According to DFT (r2SCAN), UO2 (Fm-3m) has a U spin magnetic moment m$_{s}$ of 1.66 μ_B. Experiment gives it an ordered moment of 1.74 μB (fluorite, for U).